DFT-HSE06 run on anatase (TiO2), Mg replacing Ti (remark: the host may rearrange around Mg_Ti(+2); shallow levels aren't counted) finished: max. stable charge state = 2 e
DFT-HSE06 run on monoclinic Ga2O3, S–Fe complex (S_{O}–Fe_{Ga}) (remark: Fe_Ga–S_O(+6) may not be converged; the host may rearrange around Fe_Ga–S_O(+6); shallow levels aren't counted) finished: max. stable charge state = 6 e